First-principles data

We ran r2SCAN+rVV10 on Na3SnSb3Te7 [R3] and found that its M_tot is 0.00 μB per formula unit.